Computed values

| compound | symmetry | functional | result |
|---|---|---|---|
| Ba2YInSe5 | No. 36 | r2SCAN+rVV10 and r2SCAN | elastic modulus c11 89.2 GPa; elastic modulus c12 23.5 GPa; elastic modulus c13 32.2 GPa; elastic modulus c22 54.7 GPa; elastic modulus c23 28.0 GPa; elastic modulus c33 61.0 GPa |
| HfTaCo | No. 69 | r2SCAN meta-GGA | elastic modulus c44 30.0 GPa; elastic modulus c55 61.3 GPa; elastic modulus c66 39.6 GPa |